Computed values

Within r2SCAN meta-GGA, a SrAuAl4Ge2(10-11) slab [R-3m] (outermost layer Sr, subsurface Al) is found to have an E_vac − E_F of 2.9 eV.